{"compound": "monoclinic LaCeBr5", "space_group": "P21/m, monoclinic", "method": "r2SCAN+U shifted to the HSE06 gap", "n(0)": 2.25, "optical dielectric constant": 5.05, "index of refraction at 589 nm": 1.96, "optical anisotropy Δn in the long-wavelength limit": 0.368, "optical birefringence at 589 nm": 1.279, "optical absorption edge at 1 μm⁻¹ (direct transitions only) [eV]": 1.35}
{"compound": "rhombohedral NaBi2PaS6", "space_group": "R3, rhombohedral", "method": "r2SCAN shifted to the HSE06 gap with spin–orbit coupling", "n(0)": 2.92, "optical dielectric constant": 8.51, "index of refraction at 589 nm": 3.51, "optical anisotropy Δn in the long-wavelength limit": 0.049, "optical birefringence at 589 nm": 0.059, "optical absorption edge at 1 μm⁻¹ (direct transitions only) [eV]": 1.91}
{"compound": "orthorhombic Gd2(CN2)NCl", "space_group": "Cmmm, orthorhombic", "method": "r2SCAN shifted to the HSE06 gap", "n(0)": 2.20, "optical dielectric constant": 4.83, "index of refraction at 589 nm": 2.28, "optical anisotropy Δn in the long-wavelength limit": 0.129, "optical birefringence at 589 nm": 0.140, "constringence": 20}
{"compound": "triclinic C16H16CuN4O8", "space_group": "P-1, triclinic", "method": "r2SCAN+rVV10 shifted to the HSE06 gap", "n(0)": 1.79, "optical dielectric constant": 3.22, "index of refraction at 589 nm": 1.85, "optical anisotropy Δn in the long-wavelength limit": 0.421, "optical birefringence at 589 nm": 0.490, "optical absorption edge at 1 μm⁻¹ (direct transitions only) [eV]": 2.44}
{"compound": "Fr2CdS2", "space_group": "Ibam", "method": "r2SCAN+rVV10 shifted to the HSE06 gap", "n(0)": 2.06, "optical dielectric constant": 4.23, "index of refraction at 589 nm": 2.15, "optical anisotropy Δn in the long-wavelength limit": 0.068, "optical birefringence at 589 nm": 0.077, "constringence": 14}
{"compound": "monoclinic Ag2CrF7", "space_group": "C2/c, monoclinic", "method": "r2SCAN+U shifted to the HSE06 gap", "n(0)": 3.33, "optical dielectric constant": 11.1, "index of refraction at 589 nm": 1.70, "optical anisotropy Δn in the long-wavelength limit": 2.863, "optical birefringence at 589 nm": 1.214, "optical absorption edge at 1 μm⁻¹ (direct transitions only) [eV]": 0.66}
{"compound": "C12H16N6NiO2S2", "space_group": "P-1", "method": "r2SCAN+rVV10 shifted to the HSE06 gap", "n(0)": 1.79, "optical dielectric constant": 3.20, "index of refraction at 589 nm": 1.84, "optical anisotropy Δn in the long-wavelength limit": 0.218, "optical birefringence at 589 nm": 0.239, "constringence": 21}
{"compound": "tetragonal Li2HgInF8", "space_group": "I-4m2, tetragonal", "method": "r2SCAN shifted to the HSE06 gap", "n(0)": 1.90, "optical dielectric constant": 3.61, "index of refraction at 589 nm": 2.30, "optical anisotropy Δn in the long-wavelength limit": 0.553, "optical birefringence at 589 nm": 1.253, "optical absorption edge at 1 μm⁻¹ (direct transitions only) [eV]": 1.98}